First-principles data

Task: estimate the DFT-r2SCAN result for K₃LuF₆ [P2₁/c, monoclinic].
Answer: mass per unit volume 3.72 g/cm3, decomposition energy ΔEd (compound minus competing phases) 12 meV per atom and atomisation energy per atom 4.78 eV/atom

Q: What does PBEsol, from the optical spectrum give for LuPtZn [Pnma] (wavelength: 633, thickness: 10)?
A: The ħω_p (Drude) is 4.25 eV.

Task: estimate the DFT-PBEsol result for Ta₃Ru₂Ga [P4/mmm, tetragonal].
Answer: electrical resistivity at 300 K 50.7 μΩ cm

Q: What does r2SCAN+rVV10 give for Ne₂MoS₂ [P3̄m1, trigonal]?
A: The volume per atom is 18.6 Å^3/atom.

Task: estimate the r2SCAN+rVV10 result for BaB₂Se₄ [Cccm, orthorhombic].
Answer: volume per atom 24.3 Å^3/atom

Task: estimate the DFT-r2SCAN result for SrCaSn [Pnma].
Answer: ΔHf -0.81 eV/atom

Q: What does PET-OMAD-S (machine-learned potential) give for MgCdS₂ [P3m1, trigonal]?
A: The single-crystal elastic constant C44 is 14.85 GPa, the ν (Hill average) is 0.370, the longitudinal acoustic velocity (polycrystalline average) is 4.734 km s⁻¹, the transverse sound velocity vt of the polycrystalline aggregate is 2.148 km s⁻¹ and the elastic-constant Debye temperature TD is 251.2 K.

Q: What does r2SCAN+rVV10 give for Rb₂Ac₂SeS₃ [Pm, monoclinic]?
A: The magnetization M is 0.00 μ_B/atom.

Q: What does DFT-r2SCAN give for LiNbRhAl [F4̄3m, cubic]?
A: The magnetization M is 0.00 μ_B/atom.

Task: estimate the self-consistent phonons (a learned potential corrected by r2SCAN, on DFT's structure as the potential relaxed it when warm) result for Pb₂BrCl₃ [R3m, rhombohedral] (temperature: 300).
Answer: minimum static SCPH frequency in the supercell at 300 K with a machine-learned potential corrected to r2SCAN -12 cm⁻¹, lowest cell-doubling ω_static (SCPH, 300 K, r2SCAN-corrected MLP) -12 cm⁻¹, static frequency of the lowest Γ-point optical phonon at 300 K from SCPH with an r2SCAN-corrected potential 25 cm⁻¹, static frequency of the lowest zone-center optical phonon, if polar, at 300 K (SCPH, r2SCAN-corrected potential) 25 cm⁻¹ and anharmonicity metric σA (SCPH, T = 300 K, relaxed with an MLFF corrected to the r2SCAN level) 0.5

Q: What does DFT-HSE06 give for As₃O₃Br₃ [P31m, trigonal]?
A: The calculated direct gap Eg^dir is 3.77 eV.

Q: What does DFT-r2SCAN give for Ba₃CdNb₂O₉ [P3̄m1, trigonal]?
A: The decomposition energy ΔEd (compound minus competing phases) is -40 meV per atom.